DFT results

Task: estimate the r2SCAN+D3(BJ) result for Hf3Ge3S2Se10 (Cm).
Answer: average distance from the Ge site to its 6 nearest neighbors 2.657 Å